Q: What does r2SCAN with spin–orbit coupling give for SrCa3Ge2 in Pmc21 (remark: The undoped crystal's own electrons and holes change the coefficient by 10 μV/K or more up to 10¹⁸ per cm³ at 600 K and up to 10¹⁹ at 900 K, and the second set's often at heavier doping and lower temperature too. Those values, of which some even have their sign reversed, hang on the gap, and on giving electrons and holes the same relaxation time. r2SCAN usually makes a gap too narrow. HSE06 gives these bands a gap of 0.81 eV)?
A: The Seebeck coefficient S of the undoped material at 600 K is -306 μV/K and the Seebeck coefficient S of the undoped material at 900 K is -261 μV/K.

Task: estimate the r2SCAN with spin–orbit coupling result for trigonal In2SeS2 in P-3m1 (remark: The undoped crystal's own electrons and holes change the coefficient by 10 μV/K or more up to 10¹⁸ per cm³ at 600 K and up to 10²⁰ at 900 K, and the second set's often at heavier doping and lower temperature too. Those values, of which some even have their sign reversed, hang on the gap, and on giving electrons and holes the same relaxation time. r2SCAN usually makes a gap too narrow. HSE06 gives these bands a gap of 1.02 eV).
Answer: Seebeck coefficient S of the undoped material at 600 K -337 μV/K and Seebeck coefficient S of the undoped material at 900 K -239 μV/K

Task: estimate the r2SCAN with spin–orbit coupling result for 2H-tungsten disulphide (remark: The undoped crystal's own electrons and holes change the coefficient by 10 μV/K or more up to 10¹⁸ per cm³ at 900 K, and the second set's often at heavier doping and lower temperature too. Those values hang on the gap, and on giving electrons and holes the same relaxation time. r2SCAN usually makes a gap too narrow. HSE06 gives these bands a gap of 1.60 eV).
Answer: Seebeck coefficient S of the undoped material at 900 K -54 μV/K

Q: What does HSE06 with spin–orbit coupling give for monoclinic LaAs2P in Pm?
A: The zero-doping Seebeck coefficient at 300 K in the third most conductive principal direction is 148 μV/K, the zero-doping Seebeck coefficient at 600 K in the third most conductive principal direction is 145 μV/K and the zero-doping Seebeck coefficient at 900 K in the third most conductive principal direction is 130 μV/K.

Task: estimate the r2SCAN with spin–orbit coupling result for trigonal Sn2Sb2Te5 in P-3m1 (remark: The undoped crystal's own electrons and holes change the coefficient by 10 μV/K or more up to 10¹⁹ per cm³ at 300 K, up to 10²⁰ at 600 K and up to 10²⁰ at 900 K, and the second set's often at heavier doping and lower temperature too. Those values hang on the overlap, and on giving electrons and holes the same relaxation time. r2SCAN can close a real gap).
Answer: undoped a-axis Seebeck coefficient at 300 K 77 μV/K, undoped a-axis Seebeck coefficient at 600 K 74 μV/K and undoped a-axis Seebeck coefficient at 900 K 48 μV/K

Task: estimate the HSE06 with spin–orbit coupling result for orthorhombic mercury zinc selenide HgZn3Se4 in Pmn2_1.
Answer: Seebeck coefficient S of the undoped material at 900 K -677 μV/K

Task: estimate the HSE06 with spin–orbit coupling result for tetragonal Sc2Ir5SiB2 in P4/mbm.
Answer: Seebeck coefficient S of the undoped material at 300 K -15 μV/K, Seebeck coefficient S of the undoped material at 600 K -31 μV/K and Seebeck coefficient S of the undoped material at 900 K -44 μV/K

Q: What does r2SCAN with spin–orbit coupling give for rhombohedral CdIn4As4Se in R3m (remark: The undoped crystal's own electrons and holes change the coefficient by 10 μV/K or more up to 10¹⁸ per cm³ at 300 K, up to 10¹⁹ at 600 K and up to 10²⁰ at 900 K, and the second set's often at heavier doping and lower temperature too. Those values, of which some even have their sign reversed, hang on the gap, and on giving electrons and holes the same relaxation time. r2SCAN usually makes a gap too narrow. HSE06 gives these bands a gap of 0.35 eV)?
A: The undoped a-axis Seebeck coefficient at 300 K is -104 μV/K, the undoped a-axis Seebeck coefficient at 600 K is -91 μV/K, the undoped a-axis Seebeck coefficient at 900 K is -87 μV/K, the Seebeck coefficient along c at zero doping and T = 600 K is -148 μV/K and the Seebeck coefficient along c at zero doping and T = 900 K is -142 μV/K.

Q: What does HSE06 with spin–orbit coupling give for orthorhombic Ba-Ca-Sn compound BaCaSn in Pnma?
A: The undoped a-axis Seebeck coefficient at 300 K is 385 μV/K, the undoped a-axis Seebeck coefficient at 600 K is 114 μV/K, the b-axis Seebeck coefficient αb (undoped, T = 300 K) is -540 μV/K, the b-axis Seebeck coefficient αb (undoped, T = 600 K) is -320 μV/K and the b-axis Seebeck coefficient αb (undoped, T = 900 K) is -233 μV/K.

Q: What does r2SCAN with spin–orbit coupling give for trechmannite AgAsS2?
A: The undoped a-axis Seebeck coefficient at 900 K is 291 μV/K and the Seebeck coefficient along c at zero doping and T = 900 K is -531 μV/K.

Q: What does r2SCAN with spin–orbit coupling give for orthorhombic platinum tetrafluoride (PtF4) in Fdd2 (remark: The undoped crystal's own electrons and holes change the coefficient by 10 μV/K or more up to 10¹⁸ per cm³ at 900 K, and the second set's often at heavier doping and lower temperature too. Those values hang on the gap, and on giving electrons and holes the same relaxation time. r2SCAN usually makes a gap too narrow. HSE06 gives these bands a gap of 3.33 eV; The holes are so heavy that they may hop rather than move in bands, which the calculation assumes)?
A: The undoped a-axis Seebeck coefficient at 900 K is -465 μV/K, the b-axis Seebeck coefficient αb (undoped, T = 900 K) is -391 μV/K and the Seebeck coefficient along c at zero doping and T = 900 K is -593 μV/K.

Task: estimate the r2SCAN with spin–orbit coupling result for orthorhombic Li-Sr-Bi compound LiSrBi in Pnma (remark: The undoped crystal's own electrons and holes change the coefficient by 10 μV/K or more up to 10¹⁸ per cm³ at 600 K and up to 10¹⁹ at 900 K, and the second set's often at heavier doping and lower temperature too. Those values hang on the gap, and on giving electrons and holes the same relaxation time. r2SCAN usually makes a gap too narrow).
Answer: Seebeck coefficient S of the undoped material at 300 K 238 μV/K, Seebeck coefficient S of the undoped material at 600 K 86 μV/K and Seebeck coefficient S of the undoped material at 900 K 47 μV/K